| compound | symmetry | functional | enthalpy of formation [eV/atom] |
|---|---|---|---|
| trigonal Na2MnSc2O5 | P3m1 | r²SCAN | -2.87 |
| hexagonal Hf6MnSi2 | P-62m | r²SCAN | -0.45 |
| tetragonal NbW2Mo2As4 | P4/m | r2SCAN+rVV10 | -0.29 |
| defect chalcopyrite CdGa2Te4 | I-4 | r2SCAN+rVV10 | -0.44 |